Computed values

formula & space group & functional & remark & result & experiment \\
\hline
MnRuSi₂ & Pmma, No. 51 & r²SCAN & - & energy above the convex hull 141 meV atom⁻¹; cohesive energy per atom 5.10 eV atom⁻¹; N(E_F) 0.41 per eV per atom; γ_band 3.88 mJ/(mol K²); ρ_calc 7.62 g/cm^3 & - \\
Ni₂RhSb & I4̄m2, No. 119 & r²SCAN & - & energy above the convex hull 104 meV atom⁻¹; cohesive energy per atom 4.48 eV atom⁻¹; N(E_F) 0.69 per eV per atom; γ_band 6.48 mJ/(mol K²); ρ_calc 10.52 g/cm^3; spin-orbit-corrected formation energy per atom -0.154 eV atom⁻¹ & - \\
VPt₆Sn & P4/mmm, No. 123 & r²SCAN & - & energy above the convex hull 3 meV atom⁻¹; cohesive energy per atom 5.71 eV atom⁻¹; N(E_F) 0.50 per eV per atom; γ_band 9.36 mJ/(mol K²); ρ_calc 17.87 g/cm^3; spin-orbit-corrected formation energy per atom -0.428 eV atom⁻¹ & - \\
Nb12Sn3Sb & Pmmm & r²SCAN & - & energy above the convex hull 1 meV atom⁻¹; cohesive energy per atom 5.85 eV atom⁻¹; N(E_F) 1.43 per eV per atom; γ_band 54.1 mJ/(mol K²); ρ_calc 8.89 g/cm^3; spin-orbit-corrected formation energy per atom -0.261 eV atom⁻¹ & - \\
Rh₆IrPt & P4/mmm, No. 123 & r²SCAN & - & energy above the convex hull 0.0 meV atom⁻¹; cohesive energy per atom 5.71 eV atom⁻¹; N(E_F) 1.16 per eV per atom; γ_band 21.92 mJ/(mol K²); ρ_calc 14.94 g/cm^3; spin-orbit-corrected formation energy per atom -0.036 eV atom⁻¹ & - \\
Ti3MoSn2 & Cmmm & r²SCAN & - & energy above the convex hull 62 meV atom⁻¹; cohesive energy per atom 4.68 eV atom⁻¹; N(E_F) 0.55 per eV per atom; γ_band 7.80 mJ/(mol K²); ρ_calc 7.44 g/cm^3; spin-orbit-corrected formation energy per atom -0.309 eV atom⁻¹ & - \\
ScMgCu & P-62m & r²SCAN & - & energy above the convex hull 42 meV atom⁻¹; cohesive energy per atom 3.36 eV atom⁻¹; N(E_F) 0.82 per eV per atom; γ_band 5.82 mJ/(mol K²); ρ_calc 3.95 g/cm^3 & - \\
MgMnPt4Al2 & R-3m & r²SCAN & - & energy above the convex hull 66 meV atom⁻¹; cohesive energy per atom 5.27 eV atom⁻¹; N(E_F) 0.40 per eV per atom; γ_band 7.60 mJ/(mol K²); ρ_calc 12.86 g/cm^3; spin-orbit-corrected formation energy per atom -0.881 eV atom⁻¹ & - \\
Sc2PtSi2 & Immm & r²SCAN & - & energy above the convex hull 81 meV atom⁻¹; cohesive energy per atom 5.65 eV atom⁻¹; N(E_F) 0.61 per eV per atom; γ_band 7.20 mJ/(mol K²); ρ_calc 6.64 g/cm^3; spin-orbit-corrected formation energy per atom -1.037 eV atom⁻¹ & - \\
Zr₆Rh₅Zn & Immm, No. 71 & r²SCAN & - & energy above the convex hull 76 meV atom⁻¹; cohesive energy per atom 5.94 eV atom⁻¹; N(E_F) 0.66 per eV per atom; γ_band 18.6 mJ/(mol K²); ρ_calc 8.70 g/cm^3 & - \\
Mg₂V₄O₉ & C2/c, No. 15 & r²SCAN & - & energy above the convex hull 23 meV atom⁻¹; cohesive energy per atom 5.92 eV atom⁻¹; N(E_F) 0.24 per eV per atom; γ_band 8.5 mJ/(mol K²); ρ_calc 4.44 g/cm^3 & - \\
MnCo6In5 & Cmmm & r²SCAN & - & energy above the convex hull 179 meV atom⁻¹; cohesive energy per atom 3.50 eV atom⁻¹; N(E_F) 0.49 per eV per atom; γ_band 13.8 mJ/(mol K²); ρ_calc 9.19 g/cm^3 & - \\
Nb₂Rh₃In & P4/mmm, No. 123 & r²SCAN & - & energy above the convex hull 31 meV atom⁻¹; cohesive energy per atom 5.73 eV atom⁻¹; N(E_F) 0.72 per eV per atom; γ_band 10.14 mJ/(mol K²); ρ_calc 10.58 g/cm^3 & - \\
Ta₃Cu & Cmmm, No. 65 & r²SCAN & - & energy above the convex hull 75 meV atom⁻¹; cohesive energy per atom 6.87 eV atom⁻¹; N(E_F) 0.84 per eV per atom; γ_band 7.92 mJ/(mol K²); ρ_calc 15.27 g/cm^3; spin-orbit-corrected formation energy per atom 0.068 eV atom⁻¹ & - \\
DyTl₃ & Pm3̄m, No. 221 & r²SCAN & 4f levels left out & energy above the convex hull 0.0 meV atom⁻¹; N(E_F) 0.47 per eV per atom; γ_band 4.40 mJ/(mol K²); ρ_calc 12.27 g/cm^3; spin-orbit-corrected formation energy per atom -0.329 eV atom⁻¹ & formation enthalpy -32.6 kcal/mol (AuCu3 type, 298 K, DTA) \\
YZr2Ga6 & P6/mmm & r²SCAN & - & energy above the convex hull 65 meV atom⁻¹; cohesive energy per atom 4.24 eV atom⁻¹; N(E_F) 0.29 per eV per atom; γ_band 6.21 mJ/(mol K²); ρ_calc 6.85 g/cm^3 & - \\